Compound  Symmetry  Case  Method  Result  observed
trigonal Sn2Al2Sr  P-3m1  -  r2SCAN  computed E_gap 0.00 eV  -
cubic SiAs4Se8  F-43m  -  r²SCAN+rVV10  formation enthalpy -0.17 eV/atom  -
red lead (Pb3O4)  -  hole transport  HSE06 + SOC  thermopower S with 1e+18 carriers/cm³ at 300 K 642 μV/K; thermopower S with 1e+19 carriers/cm³ at 300 K 444 μV/K; thermopower S with 1e+20 carriers/cm³ at 300 K 253 μV/K; thermopower S with 1e+21 carriers/cm³ at 300 K 90 μV/K  -
B-niobium pentoxide (100) surface  -  outermost layer O, subsurface Nb, from the bulk band edges  r2SCAN  E_vac − E_CBM 4.87 eV  Nb2O5 (phase not stated): surface electron affinity 4.25 eV
Y(SH)2I  P21/m  -  r²SCAN+rVV10  formation energy relative to the convex hull 0.0 meV atom⁻¹; cohesive energy (E_coh) 3.91 eV/atom; crystal density 3.79 g/cc; ΔH_f (incl. SOC) -1.136 eV/atom  -
C10H18I2O4Sn  C2/c  -  r²SCAN+rVV10  formation energy relative to the convex hull 130 meV atom⁻¹; cohesive energy (E_coh) 4.28 eV/atom; crystal density 2.37 g/cc; ΔH_f (incl. SOC) -0.371 eV/atom  -
CaLa3Mg  C2/m  -  r2SCAN  nearest-neighbour Ca–Mg distance 3.40 Å; nearest-neighbour La–Mg distance 3.45 Å; smallest lanthanum–lanthanum separation d_min 3.59 Å  -
tetragonal Tl2Cs3I2Br5  I4/mmm  -  r²SCAN+rVV10  Fermi-level DOS projected onto Tl 6s orbitals (per eV per Tl atom) 0.46; Fermi-level DOS projected onto Tl 6p orbitals (per eV per Tl atom) 0.059; Fermi-level DOS projected onto I 5p orbitals (per eV per I atom) 0.23; Fermi-level DOS projected onto Br 4p orbitals (per eV per Br atom) 0.20  -
monoclinic MoNb2TaGe8  Pm  neutral Ta self-interstitial (Ta_i), 24-atom cell  SG4  mean density of states in a window of roughly ±0.4 eV centred on E_F 0.258 states/eV per atom  -
rhombohedral Ga4Co8Fe3Hf (11-20) surface  R-3m  -  r2SCAN  γ_surf 2.13 J m-2  -
triclinic C13H10Ag3As2NO5  P-1  -  r²SCAN+rVV10  valence-band density-of-states effective mass 5.4 mₑ; effective DOS N_v (T = 300 K) 3.1e+20 per cm³; ΔE(VB1–VB2) 0.11 eV  -
Li2Mg2(SO4)3  Pbcn  Cu on Mg's site, in the growth that favours it most  r²SCAN with HSE06 band edges  defect formation energy at the valence band maximum (q = +1) -0.35 eV; defect formation energy at the valence band maximum (q = 0) 0.58 eV; defect formation energy at the valence band maximum (q = -1) 4.47 eV; defect formation energy at the valence band maximum (q = -2) 10.71 eV; defect formation energy at the valence band maximum (q = -3) 17.22 eV  -